Computed values

Compound, Space group, System, Theory, Remark, Result
ordered CdSe0.5S0.5, "P3m1, no. 156", "Cr_Cd defect, Wyck. 1b, frac. coords. 1/3 2/3 0.48", r2SCAN+rVV10 with HSE06 band edges, -, (+2/+1) thermodynamic transition level above the valence band edge 0.08 eV; (+2/+1) thermodynamic transition level below the conduction band edge 1.66 eV; (+1/0) thermodynamic transition level above the valence band edge 0.92 eV; (+1/0) thermodynamic transition level below the conduction band edge 0.81 eV
neodymium sulfate hydroxide (Nd(SO4)(OH)), "P21/c, no. 14", "N_O defect, Wyckoff position 4e at (0.2, 0.07, 0.95)", r2SCAN with HSE06 band edges, 4f levels left out, (0/-1) thermodynamic transition level above the valence band edge 2.83 eV; (0/-1) thermodynamic transition level below the conduction band edge 4.56 eV
zinc metaarsenite (ZnAs2O4), "P21/c, no. 14", "F_O defect, Wyckoff position 4e at (0.5, 0.24, 0.69)", r2SCAN+rVV10 with HSE06 band edges, -, (+1/0) thermodynamic transition level above the valence band edge 3.06 eV; (+1/0) thermodynamic transition level below the conduction band edge 1.78 eV; (0/-1) thermodynamic transition level above the valence band edge 3.47 eV; (0/-1) thermodynamic transition level below the conduction band edge 1.37 eV
MgAl2Se4, "R-3m, no. 166", V_Mg defect, HSE06, -, (-1/-2) thermodynamic transition level above the valence band edge 0.98 eV; (-1/-2) thermodynamic transition level below the conduction band edge 1.10 eV
antifluorite Na2S, Fm-3m, N on S's site, r2SCAN with HSE06 band edges, -, (+2/+1) thermodynamic transition level above the valence band edge 0.65 eV; (+2/+1) thermodynamic transition level below the conduction band edge 2.88 eV; (+1/0) thermodynamic transition level above the valence band edge 1.09 eV; (+1/0) thermodynamic transition level below the conduction band edge 2.44 eV; (0/-1) thermodynamic transition level above the valence band edge 2.69 eV; (0/-1) thermodynamic transition level below the conduction band edge 0.84 eV
4H-carborundum, -, P_C–B_C pair, r2SCAN, -, (+1/0) thermodynamic transition level above the valence band edge 0.13 eV
ZrMo2O8, C2/m, "O vacancy, site 4i at 0.16 0 0.28", HSE06, further charges may be stable, (+2/+1) thermodynamic transition level above the valence band edge 3.51 eV; (+2/+1) thermodynamic transition level below the conduction band edge 0.92 eV
K4(H2P2O7)2·H2O, "C2/c, no. 15", "V_O defect, Wyckoff position 4e at (0, 0.5, 0.25)", DD-RSH-CAM, further charges may be stable, (+2/0) thermodynamic transition level above the valence band edge 5.06 eV; (+2/0) thermodynamic transition level below the conduction band edge 5.38 eV
ferroelectric orthorhombic zirconium(IV) oxide, -, Sb_Zr defect, HSE06, -, (+1/-1) thermodynamic transition level above the valence band edge 3.23 eV; (+1/-1) thermodynamic transition level below the conduction band edge 2.27 eV
elemental silicon-I, -, Fe_i–In_Si pair, HSE06, -, (+1/0) thermodynamic transition level above the valence band edge 0.16 eV; (+1/0) thermodynamic transition level below the conduction band edge 0.98 eV
ordered MoSe0.5S1.5, "P3m1, no. 156", F_Se defect, HSE06, further charges may be stable, (+1/0) thermodynamic transition level above the valence band edge 0.60 eV; (+1/0) thermodynamic transition level below the conduction band edge 0.57 eV
CaF2, Fm-3m, Y on Ca's site next to a vacancy of Ca, r2SCAN, the host may rearrange around Y_Ca–v_Ca(-3); at or just beyond a band edge in HSE06, (-1/-3) thermodynamic transition level above the valence band edge 8.42 eV
BiZn2VO6, P-1, Zn on Bi's site, r2SCAN with HSE06 band edges, -, (0/-1) thermodynamic transition level above the valence band edge 1.24 eV; (0/-1) thermodynamic transition level below the conduction band edge 2.81 eV
SrMgNiH4, P213, Sr vacancy, HSE06, further charges may be stable, (0/-1) thermodynamic transition level above the valence band edge 0.82 eV; (0/-1) thermodynamic transition level below the conduction band edge 1.98 eV; (-1/-2) thermodynamic transition level above the valence band edge 1.30 eV; (-1/-2) thermodynamic transition level below the conduction band edge 1.50 eV
ZrRhSb, F-43m, Sb vacancy, DD-RSH-CAM, -, (+1/0) thermodynamic transition level above the valence band edge 0.60 eV; (+1/0) thermodynamic transition level below the conduction band edge 0.77 eV; (0/-1) thermodynamic transition level above the valence band edge 0.76 eV; (0/-1) thermodynamic transition level below the conduction band edge 0.61 eV; (-1/-2) thermodynamic transition level above the valence band edge 0.91 eV; (-1/-2) thermodynamic transition level below the conduction band edge 0.47 eV
thortveitite-type indium pyrosilicate, -, Mg_In defect, r2SCAN with HSE06 band edges, further charges may be stable, (0/-1) thermodynamic transition level above the valence band edge 1.65 eV; (0/-1) thermodynamic transition level below the conduction band edge 3.06 eV
zirconium nickel stannide half-Heusler, -, V_Sn defect, r2SCAN with HSE06 band edges, further charges may be stable, (+2/+1) thermodynamic transition level above the valence band edge 0.16 eV; (+2/+1) thermodynamic transition level below the conduction band edge 0.42 eV; (+1/0) thermodynamic transition level above the valence band edge 0.28 eV; (+1/0) thermodynamic transition level below the conduction band edge 0.30 eV
barium ditelluride (BaTe2), "I4/mcm, no. 140", O_Te defect, HSE06, -, (0/-2) thermodynamic transition level above the valence band edge 0.95 eV; (0/-2) thermodynamic transition level below the conduction band edge 0.17 eV
a-Hf–O (33.3 at.% Hf and 66.7 at.% O), -, "Au_i defect, mean across sites", r2SCAN, the same calculation in HSE06 failed its lab check; a learned potential made the glass, (+3/+2) thermodynamic transition level above the valence band edge 0.96 eV; (+2/+1) thermodynamic transition level above the valence band edge 0.51 eV; (+1/0) thermodynamic transition level above the valence band edge 2.91 eV; (0/-1) thermodynamic transition level above the valence band edge 2.14 eV; (+3/+1) thermodynamic transition level above the valence band edge 0.74 eV; (+1/-1) thermodynamic transition level above the valence band edge 2.53 eV
Mg3Nb2O8, Cmce, "Sm incorporated on the Mg sublattice, site 8e at 0.25 0.13 0.25", r2SCAN with HSE06 band edges, further charges may be stable; 4f levels left out, (+1/0) thermodynamic transition level above the valence band edge 4.82 eV; (+1/0) thermodynamic transition level below the conduction band edge 1.30 eV
Mg2InPN4, "Pmn21, no. 31", Li_Mg defect, HSE06, further charges may be stable, (0/-1) thermodynamic transition level above the valence band edge 0.73 eV; (0/-1) thermodynamic transition level below the conduction band edge 2.48 eV
La3ZnAlS7, "P63, no. 173", Si_Al defect, HSE06, further charges may be stable, (+1/-1) thermodynamic transition level above the valence band edge 2.80 eV; (+1/-1) thermodynamic transition level below the conduction band edge 0.51 eV
Rb2Pd3Se4, Fddd, Rb vacancy, HSE06, -, (0/-1) thermodynamic transition level above the valence band edge 0.25 eV; (0/-1) thermodynamic transition level below the conduction band edge 1.38 eV
BaCaGa4O8, "Imm2, no. 44", V_Ga defect, HSE06, -, (-1/-3) thermodynamic transition level above the valence band edge 3.13 eV; (-1/-3) thermodynamic transition level below the conduction band edge 1.79 eV